Calculated properties

According to GGA-PBEsol, trigonal W$_{3}$VSi$_{2}$C$_{6}$ [P3m1, trigonal] has a computed band gap of 0.00 eV.
According to r²SCAN, the (010) surface of HgZn2Se3 [Cc] has a surface ionization energy of 5.81 eV.
At the r²SCAN level, tetragonal LaRuGa$_{6}$ [P4/mmm, tetragonal] shows a unscreened plasma energy of free electrons of 4.91 eV, a least unscreened plasma energy over polarisations of 4.39 eV, a lowest plasmon of 14.27 eV, a plasmonic quality −ε1/ε2 at 633 nm of 0.04, a sunlight absorbed by an opaque piece of 38 % and a daylight through a 10 nm film of 25 %.
At the r²SCAN level, AcPtAl4Si2 [P4/mmm] shows a reflectance (450 nm) of 54 %, a reflectance (550 nm) of 53 %, a reflectance (633 nm) of 53 % and a reflectance (650 nm) of 52 %.
At the r²SCAN level, trigonal KLiPdCl$_{6}$ [P312, trigonal] (ε$_{biax}$ = -1.6% in the (11$\bar{2}$0) plane) (remark: without LO-TO splitting) shows a highest zone-center phonon of 348 cm-1.
At the r2SCAN+rVV10 level, C11H21NO4 [P21] shows a gap slope with pressure of 183 meV/GPa, a computed gap slope with log volume of -2.33 eV, a computed least direct gap slope with log volume of -2.43 eV and a hydrostatic bulk modulus of 12.7 GPa.
According to r2SCAN with HSE06 band edges, Te-site N (NTe) in orthorhombic Cu$_{2}$CdSiTe$_{2}$S$_{2}$ [Fmm2, orthorhombic] (at the chemical potential limit most favorable to the defect) has a formation energy with Fermi level at valence band top (charge 0) of 2.94 eV and a formation energy with Fermi level at valence band top (charge -1) of 3.07 eV.
According to r2SCAN with spin–orbit coupling, tetragonal Rb$_{2}$PoBr$_{2}$Cl$_{4}$ [I4/m, tetragonal] has a r2SCAN gap with the coupling of 2.22 eV.